r2SCAN+rVV10 predicts that Y4SbTe3 (Cmmm) has a N(E_F) with SOC of 0.49 per eV per atom.